Calculated properties

TiF4 (titanium tetrafluoride) in Fdd2 / SevenNet-0 (machine-learned potential) / unit cell volume (Z = 8) 553.5 Å³
Sr4Mg2Sb3As in Cm / WC / cell volume V (20 atoms) 641.4 Å³ / volume per atom 32.07 Å³